First-principles data

Task: estimate the r2SCAN with HSE06 band edges result for Ga on Si's site in AgGaSiS4 (I-4) (in the growth that favours it most) (remark: further charges may be stable).
Answer: formation energy with Fermi level in mid gap -0.07 eV

Task: estimate the r2SCAN with HSE06 band edges result for a Sm(Ba) center in Ba3HfF10 (Cmcm) (4c site (0, 0.11, 0.25), most favorable growth conditions for this defect) (remark: further charges may be stable).
Answer: formation energy with Fermi level in mid gap -1.53 eV

Task: estimate the r2SCAN with HSE06 band edges result for a Zr(La) center in Ba4La3F17 (P1) (1a site (0.2, 0.89, 0.35), most favorable growth conditions for the defect).
Answer: formation energy with Fermi level in mid gap -1.48 eV

Task: estimate the r2SCAN with HSE06 band edges result for a Zn(i) center in ordered Cd0.25Zn0.75S (P-43m) (at the chemical potential limit most favorable to the defect) (remark: further charges may be stable).
Answer: formation energy with Fermi level in mid gap 1.63 eV